compound, symmetry, method, logarithmic derivative of the magnetic moment with respect to volume, modulus of hydrostatic compression [GPa]
Sr4Ga3Sn, Pmm2, r²SCAN, -0.50, 33.3
Co2AgAl3, P4/mmm, r²SCAN, 2.53, 141
ScZr2Fe4Ge4, Immm, r²SCAN, 1.12, 130